First-principles data

β-(AlₓGa₁₋ₓ)₂O₃ (x = 0.375)/β-(InₓGa₁₋ₓ)₂O₃ (x = 0.125) (substrate: β-Ga₂O₃(2̄01)) | a dielectric-dependent hybrid with spin–orbit coupling (remark: this method failed a lab check: barrier for holes) | hole barrier from the first layer into the second -0.243 eV
LaₓY₁₋ₓScO₃ (x = 0.5)/LaScO₃ (substrate: SrSnO₃(001)) | a dielectric-dependent hybrid with spin–orbit coupling | hole barrier from the first layer into the second 0.026 eV | theoretical first layer's gap 6.200 eV | theoretical second layer's gap 6.173 eV
InₓAl₁₋ₓP (x = 0.4375)/Al₀.₂₅Ga₀.₇₅As₀.₆₈₇₅P₀.₃₁₂₅ (substrate: In₀.₇₅Ga₀.₂₅P(001)) | HSE06 with spin–orbit coupling | hole barrier from the first layer into the second -0.564 eV | theoretical first layer's gap 1.948 eV | theoretical second layer's gap 1.527 eV
LaScₓLu₁₋ₓO₃ (x = 0.75)/SrZrO₃ (substrate: SrZrO₃(001)) | a dielectric-dependent hybrid with spin–orbit coupling | hole barrier from the first layer into the second 0.746 eV | theoretical first layer's gap 6.015 eV | theoretical second layer's gap 5.925 eV
β-AlGaO₃/β-Al₀.₂₅In₀.₂₅Ga₁.₅O₃ (substrate: β-Al₀.₅Ga₁.₅O₃(010)) | a dielectric-dependent hybrid with spin–orbit coupling (remark: this method failed a lab check: barrier for holes) | hole barrier from the first layer into the second -0.029 eV
SrZrO₃/LaScO₃ (substrate: LaScO₃(001)) | a dielectric-dependent hybrid with spin–orbit coupling | hole barrier from the first layer into the second -0.536 eV | theoretical first layer's gap 5.902 eV | theoretical second layer's gap 6.168 eV
Ba0.5Pb0.5Ti0.75Ge0.25O3/CaSnO3 on BiAl0.25Sc0.75O3(001) | a dielectric-dependent hybrid with spin–orbit coupling | hole barrier from the first layer into the second 1.60 eV | theoretical first layer's gap 2.66 eV | theoretical second layer's gap 4.93 eV
LaScO₃/KTaO₃ (substrate: LaAl₀.₅Lu₀.₅O₃(001)) | a dielectric-dependent hybrid with spin–orbit coupling | hole barrier from the first layer into the second 0.122 eV | theoretical first layer's gap 6.201 eV | theoretical second layer's gap 3.777 eV
InP/Ge (substrate: In₀.₆₈₇₅Ga₀.₃₁₂₅P(110)) | HSE06 with spin–orbit coupling | hole barrier from the first layer into the second -0.863 eV | theoretical first layer's gap 1.43 eV | theoretical second layer's gap 0.404 eV; vs measured: the interface of Ge with InP: valence band offset = 0.64 eV (Ge's edge is the higher, (110) face, amorphous Ge on InP(110), photoemission)
GaAs/Ge (substrate: GaAs(110)) | HSE06 with spin–orbit coupling | hole barrier from the first layer into the second -0.583 eV | theoretical first layer's gap 1.30 eV | theoretical second layer's gap 0.711 eV; vs measured: the interface of Ge with GaAs: valence band offset = 0.49 eV (in size)
KTaO₃/LaₓBi₁₋ₓGaO₃ (x = 0.5) (substrate: SrTiO₃(001)) | a dielectric-dependent hybrid with spin–orbit coupling | hole barrier from the first layer into the second -0.781 eV | theoretical first layer's gap 3.854 eV | theoretical second layer's gap 4.110 eV
Sr₀.₅Ca₀.₅Zr₀.₇₅Sn₀.₂₅O₃/BaₓSr₁₋ₓHfO₃ (x = 0.5) (substrate: SrHf₀.₇₅Ti₀.₂₅O₃(001)) | a dielectric-dependent hybrid with spin–orbit coupling | hole barrier from the first layer into the second -0.124 eV | theoretical first layer's gap 6.43 eV | theoretical second layer's gap 6.00 eV
BaₓCa₁₋ₓHfO₃ (x = 0.5)/CaSnO₃ (substrate: KSbO₃(001)) | a dielectric-dependent hybrid with spin–orbit coupling | hole barrier from the first layer into the second 0.342 eV | theoretical first layer's gap 5.87 eV | theoretical second layer's gap 4.94 eV
KₓAg₁₋ₓTaO₃ (x = 0.5)/LaGaO₃ (substrate: SrTiO₃(001)) | a dielectric-dependent hybrid with spin–orbit coupling | hole barrier from the first layer into the second 0.362 eV | theoretical first layer's gap 3.496 eV | theoretical second layer's gap 5.777 eV
Ge0.9375Sn0.0625/In0.375Ga0.625P on Ge(110) | HSE06 with spin–orbit coupling | hole barrier from the first layer into the second 1.117 eV | theoretical first layer's gap 0.482 eV | theoretical second layer's gap 1.941 eV
HgₓZn₁₋ₓTe (x = 0.125)/In₀.₉₃₇₅Ga₀.₀₆₂₅P₀.₆₂₅Sb₀.₃₇₅ (substrate: GaSb(110)) | HSE06 with spin–orbit coupling | hole barrier from the first layer into the second -0.143 eV | theoretical first layer's gap 1.599 eV | theoretical second layer's gap 0.534 eV
In₀.₃₇₅Al₀.₆₂₅P₀.₉₃₇₅Sb₀.₀₆₂₅/ZnSe₁₋ₓTeₓ (x = 0.3125) (substrate: In₀.₃₁₂₅Ga₀.₆₈₇₅As(110)) | HSE06 with spin–orbit coupling | hole barrier from the first layer into the second 0.0905 eV | theoretical first layer's gap 1.83 eV | theoretical second layer's gap 1.86 eV
ZnS/GaAs₁₋ₓPₓ (x = 0.75) (substrate: Hg₀.₀₆₂₅Zn₀.₉₃₇₅S(110)) | HSE06 with spin–orbit coupling | hole barrier from the first layer into the second -1.340 eV | theoretical first layer's gap 3.319 eV | theoretical second layer's gap 1.829 eV
β-Al0.25Ga1.75O3/β-Ga2O3 on β-Ga2O3(001) | a dielectric-dependent hybrid with spin–orbit coupling (remark: this method failed a lab check: barrier for holes) | hole barrier from the first layer into the second -0.0136 eV
InₓAl₁₋ₓAs (x = 0.1875)/Ge₁₋ₓSnₓ (x = 0.125) (substrate: Ge(110)) | HSE06 with spin–orbit coupling | hole barrier from the first layer into the second -1.239 eV | theoretical first layer's gap 1.777 eV | theoretical second layer's gap 0.266 eV
Al0.5625Ga0.4375As/In0.4375Al0.5Ga0.0625P on GaAs(110) | HSE06 with spin–orbit coupling | hole barrier from the first layer into the second 0.463 eV | theoretical first layer's gap 1.943 eV | theoretical second layer's gap 2.187 eV
Ge/CdS (substrate: ZnSe₀.₇₅Te₀.₂₅(110)) | HSE06 with spin–orbit coupling | hole barrier from the first layer into the second 1.91 eV | theoretical first layer's gap 0.352 eV | theoretical second layer's gap 2.08 eV; vs measured: the interface of Ge with CdS: valence band offset = 1.73 eV (Ge's edge is the higher, no intralayer)
Al0.5625Ga0.4375As0.3125Sb0.6875/GaSb on GaSb(001) | HSE06 with spin–orbit coupling | hole barrier from the first layer into the second -0.316 eV | theoretical first layer's gap 1.063 eV | theoretical second layer's gap 0.589 eV
Ca₀.₅Pb₀.₅Sn₀.₇₅Ge₀.₂₅O₃/LaAlO₃ (substrate: NdGaO₃(001)) | a dielectric-dependent hybrid with spin–orbit coupling | hole barrier from the first layer into the second 0.932 eV | theoretical first layer's gap 3.126 eV | theoretical second layer's gap 5.436 eV
AlAs0.0625P0.4375Sb0.5/InP on InP(001) | HSE06 with spin–orbit coupling | hole barrier from the first layer into the second 0.351 eV | theoretical first layer's gap 1.402 eV | theoretical second layer's gap 1.384 eV
KNbO3/KTaO3 on SrTiO3(001) | a dielectric-dependent hybrid with spin–orbit coupling | hole barrier from the first layer into the second 0.199 eV | theoretical first layer's gap 2.983 eV | theoretical second layer's gap 3.854 eV
SrTiO₃/K₀.₅Ag₀.₅Ta₀.₂₅Nb₀.₇₅O₃ (substrate: SrTiO₃(001)) | a dielectric-dependent hybrid with spin–orbit coupling | hole barrier from the first layer into the second -0.209 eV | theoretical first layer's gap 3.447 eV | theoretical second layer's gap 2.705 eV
K0.5Na0.5NbO3/KNbO3 on K0.5Na0.5NbO3(001) | a dielectric-dependent hybrid with spin–orbit coupling | hole barrier from the first layer into the second -0.004 eV | theoretical first layer's gap 3.067 eV | theoretical second layer's gap 2.954 eV
KₓNa₁₋ₓSbO₃ (x = 0.5)/BaTiO₃ (substrate: K₀.₅Na₀.₅SbO₃(001)) | a dielectric-dependent hybrid with spin–orbit coupling | hole barrier from the first layer into the second -0.945 eV | theoretical first layer's gap 2.577 eV | theoretical second layer's gap 3.202 eV
BiScO₃/NaTaₓNb₁₋ₓO₃ (x = 0.5) (substrate: KTaO₃(001)) | a dielectric-dependent hybrid with spin–orbit coupling | hole barrier from the first layer into the second 0.715 eV | theoretical first layer's gap 3.52 eV | theoretical second layer's gap 3.55 eV
LaGaO₃/NaSbO₃ (substrate: Ba₀.₅Sr₀.₅TiO₃(001)) | a dielectric-dependent hybrid with spin–orbit coupling | hole barrier from the first layer into the second 0.584 eV | theoretical first layer's gap 5.60 eV | theoretical second layer's gap 2.95 eV
In₀.₅Al₀.₅As₀.₁₈₇₅P₀.₈₁₂₅/In₀.₁₈₇₅Al₀.₈₁₂₅P₀.₈₇₅Sb₀.₁₂₅ (substrate: GaAs(001)) | HSE06 with spin–orbit coupling | hole barrier from the first layer into the second -0.109 eV | theoretical first layer's gap 2.126 eV | theoretical second layer's gap 1.794 eV